BSE on r²SCAN predicts that α-KrF2 (space group I4/mmm) has a linear dichroism at the F 1s absorption edge of 9.94 Mb and a BSE depth of the lowest-energy F K-edge XAS peak below the CBM of 5.6 eV.